compound  space group  system  experiment  method  remark  result
BaHI$_3$O$_9$  P2$_1$/c, no. 14  oxygen vacancy defect, site 4e at 0.23 0.63 0.49  -  r²SCAN with HSE06 band edges  further charges may be stable  zero-phonon line for electron capture in charge state +1 3.07 eV; lattice relaxation energy for electron capture by the +1 charge state 0.85 eV; mean energy of the phonons coupled to electron capture by a center of charge +1 57 meV; lower limit of the Huang-Rhys parameter for electron capture at q = +1 15.0; classical barrier for nonradiative electron capture in the +1 charge state 1.44 eV; luminescence peak if a centre of charge +1 captures an electron radiatively 2.21 eV
LaSbF$_8$  P2$_1$/m, no. 11  -  -  r²SCAN  -  bulk elastic modulus 32 GPa
Ti$_5$N$_4$  P-1, no. 2  -  TiN0.8 (alloy, Fm-3m): Young's modulus = 408 GPa (film, 298 K, approximate composition, 5 um magnetron-sputtered coating on steel, nanoindentation)  r²SCAN  -  shear elastic modulus 151 GPa; tensile modulus 373 GPa
SrPt$_2$  Fd-3m, no. 227  neutral platinum vacancy defect, Pt-rich  -  r²SCAN  -  unrelaxed formation energy E$_f$ 2.25 eV; change in net magnetisation 0.0 μ_B